{"formula": "hexagonal La3NiGa3Ge2", "sg": "P-62m", "xc": "r²SCAN", "rigidity modulus [GPa]": 31.1, "Young's modulus E [GPa]": 81.5, "Poisson's ratio ν": 0.31, "crystallographic density D_x [g cm⁻³]": 6.90, "bulk modulus [GPa]": 70.9, "A^U": 3.0}
{"formula": "hexagonal Sc2BiP", "sg": "P6_3/mmc", "xc": "r²SCAN", "rigidity modulus [GPa]": 40.2, "Young's modulus E [GPa]": 103, "Poisson's ratio ν": 0.28, "crystallographic density D_x [g cm⁻³]": 6.05, "bulk modulus [GPa]": 78.4, "A^U": 1.2}